Calculated properties

Formula	Space group	System	Theory	Remark	Result
Ni5(SeO3)4Br2	P-1, no. 2	-	r2SCAN+U	-	total magnetic moment per atom 0.00 Bohr magnetons per atom
GaAs0.9375P0.0625/GaAs0.75P0.25 on GaAs(001)	-	-	HSE06 + SOC	-	conduction band offset ΔE_c (positive if lower in GaAs0.9375P0.0625) 0.097 eV; valence band offset ΔE_v (positive if lower in GaAs0.75P0.25) 0.055 eV; calculated band gap of GaAs0.9375P0.0625 1.354 eV; calculated band gap of GaAs0.75P0.25 1.506 eV
BaPd2As	I4_1/amd, no. 141	-	r2SCAN+rVV10	-	shear modulus of elasticity 17.5 GPa; elastic modulus (E) 48.5 GPa; Poisson coefficient 0.39; theoretical density 6.54 g/cm^3; bulk modulus under hydrostatic loading 69.2 GPa; A_U 5.3
TlCu2IBr2	P2_1/m, no. 11	-	r2SCAN+rVV10	-	∂E_g/∂p -21.8 meV/GPa; calculated bandgap volume deformation potential α_V 0.45 eV; calculated rate of change of the minimum vertical gap with the natural logarithm of volume -0.02 eV; bulk modulus under hydrostatic loading 20.8 GPa
MgZnSi2P4	I-4	(101) surface, ending in half a plane of P over Mg, from the bulk band edges	hybrid DFT (HSE06)	-	conduction band minimum below the vacuum level 3.21 eV
Mg2CdO3	P-3m1, no. 164	-	DFT (r2SCAN)	-	total magnetic moment per atom 0.00 Bohr magnetons per atom
Cs8AuTl3In8	R-3c, no. 167	-	r2SCAN+rVV10	-	theoretical density 5.38 g/cm^3; signed distance to the hull of all other phases (positive above) 32 meV atom⁻¹; crystal binding energy relative to isolated atoms 2.19 eV per atom
Sr3Fe3Nb0.8Sb0.2Si2O14	P321	random alloy	r2SCAN+U	-	site-averaged size of the atomic-sphere spin moment on iron 3.82 μ_B; site-averaged size of the atomic-sphere spin moment on oxygen 0.10 μ_B
ZrVO4F	C2/m	-	hybrid DFT (HSE06)	-	ε_inf 3.88; real part of the refractive index 1.97; double refraction 0.106; optical reflectivity at photon energies below E_g 0.106; electronic polarisability 11.0 Å³ per formula unit
trigonal La2O2S (01-11)/tetragonal Nd2O2Te (102)	-	-	r2SCAN+rVV10 with HSE06 band edges	4f levels left out	valence band offset ΔE_v (positive if lower in Nd2O2Te) -2.16 eV; conduction band offset ΔE_c (positive if lower in Nd2O2Te) -0.25 eV
LaSc2Ga6	P6/mmm, no. 191	-	DFT (r2SCAN)	-	⟨ε_2^inter⟩ (800–2500 nm) 16
CaNiGa4	Cmcm, no. 63	-	DFT (r2SCAN)	-	plasma frequency 5.43 eV; v_F,rms 7.96 ×10⁵ m/s; interconnect figure of merit ρλ 14.0 ×10⁻¹⁶ Ω m²; plasma frequency along the direction where it is lowest 4.11 eV; Drude plasma energy (maximum over directions) 6.45 eV; electrical resistivity times electron mean free path (ρ·λ) for transport along the best axis 10.3 ×10⁻¹⁶ Ω m²
Li2CdCl2Br2	Cmmm	-	DFT (LDA)	-	⟨ε_∞⟩ 3.578; direction-averaged n(0) 1.891
HfV2Se6	C2/m, no. 12	-	r2SCAN+rVV10	-	m(V) 1.28 μ_B
Y2NiRuAl	Imm2, no. 44	-	DFT (r2SCAN)	-	L* 78; a* value -1; b* coordinate in CIELAB colour space -2; CIELAB chroma C* 2
MgPdAgSn	F-43m, no. 216	-	DFT (r2SCAN)	-	DOS at E_F with SOC 0.24 per eV per atom
Mg4AuBi	Pmc2_1, no. 26	-	DFT (r2SCAN)	-	R at λ = 450 nm 64 %; R at λ = 550 nm 63 %; R at λ = 633 nm 58 %; R at λ = 650 nm 59 %
Y3As2Bi	P-3m1, no. 164	P3m1 order with 33% unlike pairs	DFT-PBEsol	-	E_form -1.36 eV per atom
CaLaPt10	Pmmm, no. 47	-	DFT (r2SCAN)	-	single-crystal elastic constant C11 372 GPa; single-crystal elastic constant C12 134 GPa; single-crystal elastic constant C13 133 GPa; single-crystal elastic constant C22 272 GPa; single-crystal elastic constant C23 137 GPa; single-crystal elastic constant C33 275 GPa
Cs2NiAuO4	Fdd2, no. 43	-	r2SCAN+U+rVV10	-	E_form -0.98 eV per atom
K2BaCr2O8	R-3m, no. 166	p-type conduction	HSE06 + SOC	-	Seebeck coefficient α for a doping density of 1e+18/cm³ at 300 K 664 μV/K; Seebeck coefficient α for a doping density of 1e+19/cm³ at 300 K 466 μV/K; Seebeck coefficient α for a doping density of 1e+20/cm³ at 300 K 269 μV/K; Seebeck coefficient α for a doping density of 1e+21/cm³ at 300 K 101 μV/K
kesterite Cu2ZnGeS4	I-4	Al on Ge's site	r2SCAN with HSE06 band edges	-	(0/-) thermodynamic transition level above the valence band edge 0.07 eV; (0/-) thermodynamic transition level below the conduction band edge 1.83 eV
ScHf3N	Pmn2_1, no. 31	-	DFT (r2SCAN)	-	scandium electric field gradient (V_zz) -1.56 ×10²¹ V/m²; η of the EFG at Sc 0.86; modulus of the scandium nuclear quadrupole coupling e²Qq/h 8.30 MHz; highest Sc NQR frequency 1.64 MHz; nitrogen electric field gradient (V_zz) -0.44 ×10²¹ V/m²; η of the EFG at N 0.49
silicon carbide	P63mc (4H)	-	hybrid DFT (HSE06)	-	calculated energy gap 3.14 eV